SrCaTi2O6 [Fm-3m] | DFT-PBEsol | volume of the conventional unit cell: 462.5 Å³ | number of atoms in the cell: 40